DFT results

We ran r2SCAN meta-GGA on Cs3KTc2O8 in C2/m and found that its net magnetic moment μ is 0.14 μB per atom. When MnScWO6 in P42nm is calculated with r2SCAN+U, the highest spin moment in any atom-centred sphere is 3.37 μ_B and the energy of the lowest competing magnetic order relative to the lowest altermagnetic order is -11 meV per magnetic atom. We ran r2SCAN+U on FeTiF6 in P-1 and found that its computed energy gap is 1.56 eV. We ran OFR2 on Lu2Br5 in P21/m (uniaxial [010] strain of +3%) (remark: doubtful: the average over energy may be far from the value at the Fermi level itself, and can even change the other way) and found that its density of states within about 0.4 eV of the Fermi energy is 0.372 states/eV per atom.